Computed values

Zn4Cu3Ag (R-3m); GGA-PBEsol; unit cell volume (hexagonal axes, 24 atoms): 315.2 Å³; volume per atom: 13.13 Å³
alpha-vanadium hemicarbide; r2SCANh; conventional cell volume: 127.8 Å³; number of atoms in the cell: 12
Cs2LiScCl6 (R-3m); r2SCAN+rVV10; volume of the conventional unit cell (hexagonal axes): 1610 Å³; number of formula units Z: 6
C16H12N8Te2 (P-1); HSE06+D3; volume of the unit cell: 437.0 Å³; number of formula units Z: 1; volume per atom: 11.50 Å³